Simulation summary

RaBeCl4 (I41/a, no. 88) | r2SCAN+rVV10 | volume of the unit cell (24 atoms) 634.1 Å³
copper aluminium disulphide (CuAlS2) (R-3m, no. 166) | r²SCAN | cell volume (hexagonal axes, Z = 3) 222.0 Å³
W (Pm-3n) | spline MEAM (force field) | conventional cell volume 127.0 Å³ | number of atoms in the cell 8
CaZrBi2 (R-3m, no. 166) | PET-OMat-S (machine-learned potential) | unit-cell volume (hexagonal axes) 364.1 Å³ | number of formula units Z 3
Ir2ZnSi2 (P-3m1, no. 164) | PET-MAD-S 1.6 (machine-learned potential) (remark: doubtful: it relaxed to a cell whose proportions differ from the given one's by over 8%) | volume of the conventional unit cell (Z = 1) 73.06 Å³
manganese metagermanate ilmenite | PBEsol | volume of the conventional unit cell (hexagonal axes) 313.9 Å³ | number of atoms in the cell 30
orthorhombic Ti3Sn | r²SCAN | conventional cell volume (16 atoms) 285.3 Å³
Zr2IrPtCu2Al2 (P-4m2, no. 115) | r²SCAN | unit cell volume (8 atoms) 125.7 Å³
L21 Co2VGa | r²SCAN | unit-cell volume 186.9 Å³ | number of formula units Z 4 | volume per atom 11.68 Å³
Au3Mn2 (I4/mmm, no. 139) | HSE12 (remark: not the ground state) | volume of the unit cell (10 atoms) 172.3 Å³
Ba2HfTiSe6 (R-3m, no. 166) | r2SCAN+rVV10 | volume of the unit cell (hexagonal axes) 1621 Å³ | number of atoms in the cell 60
BaCaAg2Te2F2 (P4mm, no. 99) | r²SCAN | cell volume 184.2 Å³ | number of formula units Z 1
TaNbO4 (I41/a, no. 88) | HSE06 | unit cell volume (96 atoms) 1117 Å³
Ge6XeO12 (I-43m, no. 217) | r²SCAN | cell volume V 718.2 Å³ | number of atoms in the cell 38
BaScPd2 (Pmmn) | r2SCAN+rVV10 | conventional cell volume (Z = 2) 208.2 Å³ | volume per atom 26.02 Å³
SrSnPbTe3 (Imm2, no. 44) | SCAN+rVV10 | unit cell volume 414.4 Å³ | number of atoms in the cell 12
IrCoAl2 (Fm-3m) | r²SCAN | unit cell volume (16 atoms) 200.8 Å³
CaRh2As2 (I4/mmm, no. 139) | r²SCAN | unit-cell volume 178.7 Å³ | number of formula units Z 2
SrGeSe2 (Cm, no. 8) | r2SCAN-L | volume of the unit cell 229.4 Å³ | number of atoms in the cell 8 | volume per atom 28.68 Å³
La2VO5 (P21/m, no. 11) | r2SCAN+U | unit-cell volume (Z = 2) 244.8 Å³ | volume per atom 15.30 Å³
HfCrSb4 (Cm, no. 8) | r²SCAN | cell volume (12 atoms) 288.8 Å³
GdGa3O6 (C2/m) | r²SCAN | conventional cell volume (Z = 2) 251.3 Å³
Au2CuSn4 (C2/m, no. 12) | PET-MAD-S 1.6 (machine-learned potential) | unit cell volume 317.3 Å³ | number of formula units Z 2
Mo2CoS4 (C2/m, no. 12) | PBE | cell volume (Z = 2) 213.3 Å³